r²SCAN+D3 predicts that Os₂Si₃ in Pbcn has a volume of the unit cell of 554.0 Å³, a number of formula units Z of 8 and a volume per atom of 13.85 Å³.

vdW-DF2 predicts that Mg₂Si in P4/nmm has a volume of the unit cell (6 atoms) of 127.0 Å³.

r2SCAN meta-GGA gives W2Re4BeB2 in Pbcn a volume of the conventional unit cell of 429.1 Å³, a number of formula units Z of 4 and a volume per atom of 11.92 Å³.

HSE06 hybrid DFT gives PdAg3Au3In5 in P3m1 a unit cell volume (12 atoms) of 263.3 Å³ and a volume per atom of 21.94 Å³.

r2SCAN meta-GGA gives Pr₂Mn₃Cu₉As₇ in P6̄ a conventional cell volume of 338.7 Å³ and a number of formula units Z of 1.

DFT (PBEsol) predicts that Hf2CoNi2Si4 in Imm2 has a unit-cell volume (Z = 2) of 270.2 Å³.

SevenNet-0 (machine-learned potential) predicts that NaCdAsO4 in Pnma has a cell volume V (Z = 4) of 404.2 Å³.

RPBE gives MnRhNiSi in F-43m a unit cell volume of 207.7 Å³, a number of atoms in the cell of 16 and a volume per atom of 12.98 Å³.

AM05 gives CoAl₂ in I4/mmm a unit cell volume of 175.5 Å³ and a number of formula units Z of 4.

DFT (PBE) gives TiMoSi2 in Pmmm a cell volume V of 57.75 Å³ and a number of atoms in the cell of 4.

HSE06 hybrid DFT gives Li₂MgGeSe₃S in P1 a cell volume V of 187.7 Å³ and a number of atoms in the cell of 8.

r2SCAN meta-GGA predicts that Mg₂Cu₂HfSiO₈ in C2/m has a cell volume V of 296.3 Å³, a number of formula units Z of 2 and a volume per atom of 10.58 Å³.

MACE-MPA-0 (machine-learned potential) predicts that MgCdS2 in P-4m2 has a unit cell volume of 98.68 Å³, a number of formula units Z of 1 and a volume per atom of 24.67 Å³.

r2SCAN meta-GGA gives BaTi2As2O in P4/mmm a cell volume of 120.9 Å³, a number of atoms in the cell of 6 and a volume per atom of 20.15 Å³.

r2SCAN meta-GGA predicts that Ta₂Ti₂S₆TeSe in Cm has a conventional cell volume of 529.2 Å³ and a number of formula units Z of 2.

DFT-LDA predicts that ordered Sn₀.₁₂₅Si₀.₈₇₅ in Pm has a cell volume of 167.8 Å³, a number of atoms in the cell of 8 and a volume per atom of 20.98 Å³.